At the Meep, on r2SCAN level, iron gallium germanide (Fe<sub>5</sub>GaGe<sub>2</sub>) in I4/mmm shows a wire grid polarizer contrast ratio at 365 nm of 25.7 dB and a WGP transmittance at 365 nm of 65 %.
According to r²SCAN, the (110) surface of Rb3CoH6 in Fm-3m (6.0 Å film) has a γ<sub>surf</sub> of 0.35 J/m2.
According to r²SCAN, intermetallic Pd<sub>9</sub>InSn<sub>2</sub> in P4/mmm has a 4d-projected electron count per Pd site in the occupied bands of 9.4, a Pd 4d-band center vs. E<sub>F</sub> (occupied states) of -2.56 eV, a 5s-projected electron count per In site in the occupied bands of 1.1, an In 5s-band center vs. E<sub>F</sub> (occupied states) of -5.82 eV, a 5p-projected electron count per In site in the occupied bands of 1.9 and an In 5p-band center vs. E<sub>F</sub> (occupied states) of -3.57 eV.
At the r2SCAN+rVV10 level, P21/m V2O5(001) on P63mc CdS(10-10) shows an interface separation energy of 0.250 J/m2, a shortest distance across the interface of 2.33 Å and an interfacial dipole energy of 0.904 eV.